We ran r2SCAN meta-GGA on Dy₅Mg₂₄ (space group I-43m) and found that its R(450 nm) is 70 %, its R(550 nm) is 69 %, its R(633 nm) is 75 % and its R(650 nm) is 75 %.

When the neutral hydrogen self-interstitial in HCrO₂ (space group Cc) (pure-element reservoirs, 32-atom supercell) is calculated with r2SCAN+rVV10 (remark: doubtful: the cell isn't fully relaxed), the formation energy is 2.34 eV.

We ran HISS on Ca₂MnI₆ (space group P-31m) and found that its total magnetic moment per atom is 0.56 μB per atom.

We ran GGA-PBEsol on Ba4Cu2Au (space group P-1) (C2/m order) and found that its mean density of states in a window of roughly ±0.4 eV centred on EF is 0.791 states/eV per atom.

When Nb₃WC₄ (space group Fmm2) is calculated with r2SCAN meta-GGA, the mean Nb–neighbor distance (6 nearest neighbors) is 2.266 Å.

We ran r2SCAN meta-GGA on Sc₂FeGeSi (space group C2/m) (remark: metallic, and in good metals electrons carry most of the heat) and found that its Pugh's ductility index (B/G) is 1.45, its longitudinal speed of sound is 6.48 km s⁻¹, its shear-wave speed cs is 3.88 km s⁻¹, its average speed of sound is 4.30 km s⁻¹, its Debye temp. is 499 K and its amorphous limit of the lattice thermal conductivity is 1.2 W/mK.

We ran GGA-PBEsol on Ba₄YLu₃O₁₀ (space group C2) and found that its bulk modulus B is 95 GPa.

When K2GaInO4 (space group P2/m) is calculated with HSE06+BSE, the BSE refractive index at 589 nm is 1.991.